Simulation summary

Al3Cu3Ni2 (R-3m) by DFT-r2SCAN → conventional cell volume (hexagonal axes) 286.3 Å³, number of formula units Z 3
AlAsO4 (F-43m) by DFT-r2SCAN (remark: doubtful: two programs disagree under PBEsol) → conventional cell volume 479.2 Å³, number of atoms in the cell 24
CrNbB8 (C2/m) by SOGGA11 → conventional cell volume (20 atoms) 168.8 Å³, volume per atom 8.439 Å³
Sc4InBiO (Cmcm) by DFT-r2SCAN → conventional cell volume (28 atoms) 578.5 Å³, volume per atom 20.66 Å³
rhombohedral TaScPb2O6 by r2SCAN+rVV10 → conventional cell volume (hexagonal axes) 402.3 Å³, number of atoms in the cell 30
SnMg7S6Se2 (P3m1) by DFT-r2SCAN → conventional cell volume 393.8 Å³, number of formula units Z 1, volume per atom 24.62 Å³
CdMgSe2 (R3m) by DFT-r2SCAN → conventional cell volume (hexagonal axes) 661.6 Å³, number of formula units Z 6
SnPdRhFe (I-4m2) by DFT-r2SCAN → conventional cell volume 121.5 Å³, number of atoms in the cell 8